Simulation summary

Sb in Im-3m; DFT-r2SCAN; unit-cell volume: 53.53 Å³; number of atoms in the cell: 2; volume per atom: 26.77 Å³
In5As4Sb in R3m; GAM; volume of the unit cell (hexagonal axes): 974.7 Å³; number of formula units Z: 3
ScRu2GeP in I4mm; PET-MAD-S 1.6 (machine-learned potential); volume of the unit cell (10 atoms): 157.9 Å³
Sr2PdSi3 in Fmmm; DFT-r2SCAN; volume of the unit cell: 1111 Å³; number of formula units Z: 8; volume per atom: 23.15 Å³
Al2Te4Se in I4/m; DFT-PBEsol; conventional cell volume: 407.4 Å³; number of formula units Z: 2
YAlO3 in R-3; PET-OMat-S (machine-learned potential); volume of the conventional unit cell (hexagonal axes, 30 atoms): 345.2 Å³
CsSnH in P21/m; DFT-PBEsol; conventional cell volume (Z = 2): 193.8 Å³
Sn2Si2Ge3C in Fmm2; MACE-MPA-0 (machine-learned potential); cell volume (32 atoms): 685.6 Å³; volume per atom: 21.42 Å³
Co9Ti3Si16B2O50 in Cm; r²SCAN+U+rVV10; conventional cell volume: 2067 Å³; number of formula units Z: 2
InZrS3 in P-31m; r²SCAN+rVV10; unit-cell volume (Z = 2): 256.4 Å³
Y3Cu2Al9 in Immm; DFT-r2SCAN; unit cell volume (28 atoms): 512.4 Å³
Li2ZnSiSe4 in I-4; DFT-r2SCAN; unit-cell volume: 363.7 Å³; number of atoms in the cell: 16
La3O4At in P4/mmm; DFT-r2SCAN; conventional cell volume: 172.2 Å³; number of formula units Z: 1
PdNiGe2 in P21/m; PET-OMat-S (machine-learned potential); unit-cell volume (Z = 2): 121.5 Å³
ZrHf2S2Se4 in P-3m1; rVV10; unit-cell volume: 223.5 Å³; number of formula units Z: 1
CuAl2O4 spinel; r²SCAN+D3(BJ); cell volume: 521.0 Å³; number of atoms in the cell: 56